strontium uranium americium oxide (Sr2UAmO6) (P21/c) by r2SCAN+U => me* 5.90 m0
Cm2CF2 (P-3m1) by r²SCAN => me* 0.68 m0
magnesium cadmium zinc selenide (MgCd3Zn2Se6) (P1) by r2SCAN+rVV10 => me* 0.13 m0
KCuZnS2 (Cmme) by r²SCAN => me* 0.43 m0
C11H9ClN2O2 (P-1) by r2SCAN+rVV10 => me* 3.30 m0
rubidium terbium actinium selenide (Rb3TbAc2Se6) (C2/m) by r2SCAN+rVV10 => me* 0.56 m0
LuHCl2 (P63/mmc) by r2SCAN+rVV10 => me* 1.10 m0
copper zinc nickel fluoride (CuZnNiF6) (P42nm) by r2SCAN+U => me* 4.00 m0
FeBa2Ge2O7 (P-421m) by r2SCAN+U => me* 0.46 m0
cesium tin lead selenide (Cs2SnPbSe6) (P1) by r²SCAN => me* 0.60 m0
MgZn2Be3S6 (Pc) by r2SCAN, without spin-orbit coupling, over all directions => me* 0.57 m0
ordered Al0.625Ga0.375N (C222) by PBEsol => me* 0.33 m0
HfMgSiO5 (C2/c) by r2SCAN+D3(BJ)-ATM => me* 0.48 m0
zinc niobium vanadium oxide (ZnNbVO6) (Cm), +2% uniaxial strain along [100] by LDA (remark: doubtful) => me* 2.60 m0
AgTcF5 (C2/c) by r²SCAN => me* 1.50 m0
KH2PO3Se (Cm), +2.4% shear strain between [100] and [010] by mBJ => me* 0.87 m0